Computed values

At the r2SCAN level, the ZrCuSn2(113) surface (P4/nmm, #129) shows a surface energy of 1.12 J/m2. At the r2SCAN+rVV10 with HSE06 band edges level, Mn replacing Si (Mn_Si) in SiSe2 (P21/c, #14) (site 4e at 0.34 0.15 0.72) shows a zero phonon line (electron capture at charge 0) of 1.78 eV, a relaxation energy (electron capture at charge 0) of 0.33 eV, a mean phonon energy (electron capture at charge 0) of 33 meV and an emission peak if radiative (electron capture at charge 0) of 1.45 eV. According to PET-OMat-S (machine-learned potential), WCu8 (I4/mmm, #139) has a lowest optical phonon at the zone centre (negative if imaginary) of -63.82 cm⁻¹. According to r2SCAN+SOC, Li3TlRh2O6 (C2/m, #12) has a valence spin splitting of 0.00 meV, a valence spin splitting coefficient α of 0.00 eV Å, a conduction spin splitting of 0.00 meV and a conduction spin splitting coefficient α of 0.00 eV Å. According to HSE06, Cu replacing Zn (Cu_Zn) (site 2 of 7) in ordered Mg0.125Zn0.875S0.5Se0.5 (P1, #1) (1 in 14) has a calculated widest gap near the Fermi level of 1.884 eV, a calculated gap between filled and empty levels of 0.000 eV and a largest spin moment on one atom of 0.300 μB. At the r2SCAN level, MnPdCuGa (F-43m, #216) shows an electrons per atom (filled shells, Ga 4s) of 1.3, a band centre from the Fermi level (filled shells, Ga 4s) of -7.28 eV, an electrons per atom (filled shells, Ga 4p) of 2.8 and a band centre from the Fermi level (filled shells, Ga 4p) of -3.60 eV. At the r2SCAN+U level, Sr3Y2BiCu3FeO12 (Amm2, #38) shows a sizes of spin moments (with spin-orbit coupling, Cu) of 0.60 μB, a sizes of spin moments (with spin-orbit coupling, Fe) of 3.71 μB and a net spin moment (with spin-orbit coupling) of 4.00 μB per formula unit. At the r2SCAN level, InSbS4 (Imma, #74) (at 600 K) shows a median free path (heat carriers) of 33 nm, a median speed (heat carriers) of 2.3 km/s and a median lifetime (heat carriers) of 13 ps. At the r2SCAN+rVV10 with HSE06 band edges level, a Te-site vacancy (V_Te) in ordered Mg0.25Hg0.75Te (P-43m, #215) (remark: further charges may be stable) shows a transition level above valence band (+2/0) of 0.39 eV and a transition level below conduction band (+2/0) of 0.38 eV. At the r2SCAN level, Ca5MgAg4 (P4/mmm) shows a colour CIELAB (L*) of 82, a colour CIELAB (a*) of 6, a colour CIELAB (b*) of 2 and a colour CIELAB (C*) of 6. According to r2SCAN, LaAlTeO6 (P-31c) (at 600 K) has a lattice thermal conductivity of 4.0 W/(m K), an isotopically pure lattice thermal conductivity of 4.0 W/(m K), a lattice thermal conductivity in 100 nm grains of 3.3 W/(m K), a lattice thermal diffusivity of 1.4 mm²/s, an isochoric heat capacity of 2.91 MJ/(m³ K) and a heat capacity weighted anharmonic linewidth percent of frequency of 2.6. According to r2SCAN+rVV10, Ni5AsSe2 (I4/mmm) has a net moment of 0.11 μB/atom. At the r2SCAN level, La2Ag4ZnGa3 (P-4m2, #115) (remark: metallic, and in good metals electrons carry most of the heat) shows a bulk over shear modulus of 3.71, a longitudinal sound speed of 3.79 km/s, a transverse sound speed of 1.69 km/s, a mean sound speed of 1.90 km/s, a Debye temperature of 205 K and a minimum lattice thermal conductivity of 0.52 W/(m K). At the r2SCAN shifted to the HSE06 gap level, SrCu2S2 (Fddd) shows a calculated onset above band gap of 0.22 eV, an onset of direct absorption at 10 per μm of 3.03 eV, a direct absorption at 589 nm of 0.89 per μm and an efficiency of an ideal solar cell 0.5 μm thick by direct absorption of 19.2 %. According to r2SCAN, Si substituting for Se in wurtzite MgSe (P63mc) (1 in 36) (remark: doubtful) has a largest spin moment on one atom of 0.761 μB. At the PBEsol level, MgHg2Se3 (Cmc21, #36) shows a lowest optical phonon at the zone centre (negative if imaginary) of 22.37 cm⁻¹, a mean lattice thermal conductivity at 300 K of 0.710 W/(m K) and a mean lattice thermal conductivity at 300 K with a single isotope of each element of 0.712 W/(m K).